Computed values

Mg2V2O7 (space group P-1), at 300 K | r²SCAN | lattice component of thermal conductivity (κl) 2.5 W m-1 K-1 | isotope-pure lattice thermal conductivity (LTC) 2.5 W m-1 K-1 | polycrystalline lattice thermal conductivity (100 nm grain size) 2.2 W m-1 K-1 | lattice thermal diffusivity 1.0 mm²/s | constant-volume heat capacity 2.48 MJ/(m³ K) | anharmonic linewidth/frequency (heat-capacity-weighted, %) 3.9